First-principles data

formula & space group & system & method & remark & result & observed \\
\hline
CoPtCuGa & F-43m, No. 216 & - & r²SCAN & - & mean atomic volume 13.1 Å³/atom & - \\
CeIr2Si2 & I4/mmm, No. 139 & - & r²SCAN & - & volume-normalised absorption cross-section of a small spherical particle in water over 400–700 nm 15 μm²/μm³; volume-normalised absorption cross-section of a small spherical particle in water over 700–1350 nm 4.5 μm²/μm³ & - \\
niobium(II) oxide & Pm-3m, No. 221 & - & r²SCAN & without LO-TO splitting & highest phonon wavenumber at q = 0 (without LO–TO splitting) 495 cm⁻¹ & - \\
TlTcBr6 & C2/m, No. 12 & - & r²SCAN+rVV10 & - & me* 0.61 mₑ & - \\
Sc2PtAlS & P4/nmm, No. 129 & - & r²SCAN & - & reflectivity for light of wavelength 450 nm 37 %; reflectivity for light of wavelength 550 nm 40 %; reflectivity for light of wavelength 633 nm 52 %; reflectivity for light of wavelength 650 nm 54 % & - \\
BaIr2Al2 & P4/nmm & - & r²SCAN & - & Drude plasma frequency 3.68 eV; root-mean-square Fermi velocity 4.92 ×10⁵ m/s; bulk resistivity × electron mean free path 19.5 ×10⁻¹⁶ Ω m²; ħω_p,min 2.64 eV; plasma frequency along the direction where it is highest 4.10 eV; figure of merit ρλ along the optimal transport axis 15.8 ×10⁻¹⁶ Ω m² & - \\
Sc2TiO5 & Cmcm & electrons & HSE06+SOC & - & Seebeck coefficient (1e+18 cm⁻³ doping, 900 K) -856 μV K⁻¹; Seebeck coefficient (1e+19 cm⁻³ doping, 900 K) -657 μV K⁻¹; Seebeck coefficient (1e+20 cm⁻³ doping, 900 K) -459 μV K⁻¹; Seebeck coefficient (1e+21 cm⁻³ doping, 900 K) -259 μV K⁻¹ & - \\
Cu3MoS4 & P-43m & at 300 K & r²SCAN & - & frequency at which the normalised accumulated lattice thermal conductivity for 100 nm crystallites reaches 50% 47 cm⁻¹; frequency at which the normalised accumulated lattice thermal conductivity for 100 nm crystallites reaches 90% 89 cm⁻¹ & - \\
ScMgPd & P-62m, No. 189 & - & r²SCAN & - & density of states at the Fermi level 0.83 per eV per atom & - \\
Sn9C7 & P3m1, No. 156 & - & r²SCAN+rVV10 & - & ΔEf 1.04 eV/atom & - \\
AgBC4N4 & P-43m & -0.8% uniaxial strain along [001] & GGA-PBEsol & - & me* 2.77 mₑ & - \\
ordered Ga0.5Al0.5N & P3m1, No. 156 & substitutional carbon impurity at the nitrogen site, Wyckoff position 1b at (1/3, 2/3, 0.87) & r²SCAN with HSE06 band edges & - & luminescence band width at room temperature for capture of an electron by the defect with charge 0 0.47 eV & - \\
diiron carbide & Pbcn, No. 60 & - & r²SCAN+SOC & - & magnetocrystalline anisotropy constant 0.94 MJ/m³; anisotropy energy E_ani 0.084 meV per magnetic atom; μ₀H_K 1.5 T; magnetic hardness parameter √(K/(μ₀M_s²)) 0.68; upper bound on (BH)_max 514 kJ/m³; net spin magnetization 1.61 T & Fe2C (ε): saturation moment per atom 1.15 μB \\
rutile zinc difluoride & P4_2/mnm, No. 136 & - & r²SCAN0 & - & bulk modulus K 123 GPa & bulk modulus 105.2 GPa (adiabatic) \\
C8H9IO2 & Cmc2_1, No. 36 & - & r²SCAN+rVV10 & - & dNN(C–H) 1.08 Å; dNN(C–O) 1.35 Å; C–C nearest-neighbor distance 1.39 Å; dNN(C–I) 2.09 Å & - \\
Sr5Fe4WO15 & C2/m, No. 12 & - & r²SCAN+U shifted to the HSE06 gap & - & refractive index at 589 nm nearly parallel to a* 1.65; index of refraction along b at a wavelength of 589 nm 1.86; refractive index n for 589 nm light polarised at 7° to the c axis 2.02 & - \\